Task: estimate the r2SCAN+rVV10 result for YScSb [I4/mmm].
Answer: average interband dielectric loss factor ε″ over the 800–2500 nm band 16

Task: estimate the r²SCAN result for silicon dioxide (SiO2) [Pnma, #62].
Answer: lowest Γ-point phonon frequency excluding acoustic modes (imaginary reported as negative) 100.2 1/cm

Experiment gives unstrained Mn5Si3 (P63/mcm) a = 6.912, c = 4.812 Å and a density of 6.02 g/cm³ (X-ray).
Q: What does r²SCAN give for Mn5Si3 [P63/mcm, #193] (+0.5% biaxial strain in the (0001) plane)?
A: The a is 6.711 Å, the lattice parameter c is 4.516 Å, the theoretical density is 6.768 g/cm³, the average distance from each atom to its closest neighbor is 2.292 Å, the shortest Mn–X distance (X in the first shell) is 2.258 Å and the maximum first-shell bond length around manganese is 2.844 Å.

Task: estimate the r2SCAN+rVV10 result for C20H28Br2N8 [P-1].
Answer: principal EFG component V_zz at the Br site 69.4 ×10²¹ V/m², (V_xx − V_yy)/V_zz at the Br site 0.06, magnitude of the Br quadrupole coupling constant 518 MHz and highest Br NQR frequency 259 MHz

Q: What does r2SCAN+rVV10 give for Ba3GaAs [C2/m, #12]?
A: The mean Ba Bader volume is 35.3 Å3, the mean Ga Bader volume is 37.2 Å3 and the mean As Bader volume is 44.1 Å3.

Q: What does r²SCAN give for a slab model of the (110) surface of Mg4In3Ga2 (about 8 Å thick (on the ordered crystal's own axes))?
A: The electronic DOS in a window of about ±0.2 eV centered on the Fermi energy is 0.372 states/eV per atom.

Task: estimate the r²SCAN result for Li3Fe3OF7 [Cc, #9].
Answer: maximum local moment m_max 3.31 μB, volume magnetization μ_0M 0.00 T and energy of the lowest non-ferromagnetic order relative to the ferromagnetic state -40 meV per magnetic atom

Task: estimate the r2SCAN+U+rVV10 shifted to the HSE06 gap result for CsTlCrCl6 [P312].
Answer: refractive index for 589 nm light polarised normal to the c axis 2.02 and n_c(589 nm) 1.85

Q: What does r²SCAN give for Cs3TcH8 [I-42m, #121]?
A: The formation energy relative to the convex hull is 0.0 meV atom⁻¹, the energy of cohesion is 2.54 eV/atom and the theoretical density is 4.10 g/cm³.

Q: What does r²SCAN give for YMg11Pd [C2/m, #12] (remark: metallic, and in good metals electrons carry most of the heat)?
A: The bulk-to-shear modulus ratio is 1.65, the longitudinal acoustic velocity is 5.65 km/s, the S-wave velocity V_S is 3.27 km/s, the Debye sound velocity v_D is 3.63 km/s, the θ_Debye is 385 K and the glass limit of κ_lat is 0.86 W m-1 K-1.

Task: estimate the r²SCAN result for KAl(BH4)4 [Fddd].
Answer: B–H nearest-neighbor distance 1.20 Å, Al–H nearest-neighbor distance 1.84 Å and K–H nearest-neighbor distance 2.69 Å

Q: What does r²SCAN give for Hf7ZrO16 [P1] (at 600 K)?
A: The lattice contribution to the thermal conductivity parallel to a is 4.8 W m-1 K-1, the lattice contribution to the b-axis thermal conductivity is 4.8 W m-1 K-1 and the κ_ph ∥ c is 4.3 W m-1 K-1.

Q: What does r²SCAN give for Y2Si3O3N4 [P-421m]?
A: The total magnetic moment per atom is 0.0 μB/atom.

Q: What does r2SCAN+rVV10 give for Co3Pt7 [C2/m, #12]?
A: The elongation of the equilibrium crystal shape is 1.01, the equilibrium crystal shape (ECS) flatness is 1, the ⟨γ⟩_Wulff is 2.202 J m⁻², the energy of formation for a particle 5 nanometres in size is 0.138 eV/atom and the Wulff shape sphericity Ψ is 0.92.

Q: What does r²SCAN give for Rh2NbAl [P4/mmm]?
A: The elastic tensor component C11 is 399 GPa, the elastic tensor component C12 is 118 GPa, the elastic tensor component C13 is 167 GPa, the elastic tensor component C33 is 354 GPa, the elastic tensor component C44 is 131 GPa and the elastic tensor component C66 is 86.6 GPa.

Task: estimate the GGA-PBEsol result for YFeIn [C2/m] (at 4 GPa).
Answer: total magnetic moment per atom 0.1 μB/atom